DFT results

## SrZn2F6 (space group #162)
r2SCAN results
percent change of axes for 1 percent of volume (a): 0.23
percent change of axes for 1 percent of volume (c): 0.55

## 1T-SiTe2
r2SCAN+rVV10 results
percent change of axes for 1 percent of volume (a): 0.12
percent change of axes for 1 percent of volume (c): 0.76

## LaGe (space group #63)
r2SCAN results
percent change of axes for 1 percent of volume (a): 0.21
percent change of axes for 1 percent of volume (b): 0.54
percent change of axes for 1 percent of volume (c): 0.25

## Cs2Ag2ZrTe4 (space group C222)
r2SCAN+rVV10 results
percent change of axes for 1 percent of volume (a): 0.28
percent change of axes for 1 percent of volume (b): 0.45
percent change of axes for 1 percent of volume (c): 0.27